Q: What does PBEsol give for Mg2Au10AlGa [P-4m2]?
A: The unit-cell volume is 249.8 Å³ and the number of formula units Z is 1.

Task: estimate the r2SCAN result for triclinic O39 Sr20 Ta8 [P1].
Answer: unit-cell volume (Z = 1) 1005 Å³ and volume per atom 15.00 Å³